Simulation summary

Crystal, Space group, Case, Functional, Result, experiment
bixbyite Y2O3, -, Zr-Zr pair (Zr_Y–Zr_Y), HSE06, Eb (energy cost of separating the pair) for Fermi level at the host's own trapped hole's level -0.31 eV; Eb (energy cost of separating the pair) for EF at midgap -0.31 eV; Eb (energy cost of separating the pair) for EF at the CBM -0.08 eV; Eb (energy cost of separating the pair) for neutral defects 0.28 eV, -
Au5Pb, #155, -, MACE-MPA-0 (machine-learned potential), incompressibility 87 GPa, -
La2Zr2O7, #12, 300 K, r²SCAN, κph ∥ a 5.4 W/(m K); κL along b 4.5 W/(m K); lattice part of the thermal conductivity along c 5.0 W/(m K), "La2Zr2O7 (pyrochlore, Fd-3m): thermal conductivity 1.55 W/(m K) (approximate, at elevated temperature up to about 800 C)"
Zr6VRu5, #71, -, r²SCAN, magnetic moment per atom 0.00 μB/atom, -